Simulation summary

| crystal | symmetry | method | cell volume (24 atoms) [Å³] | volume per atom [Å³] |
|---|---|---|---|---|
| CoFeO$_{7}$Sr$_{3}$ | No. 107 | DFT-r2SCAN | 289.4 | 12.06 |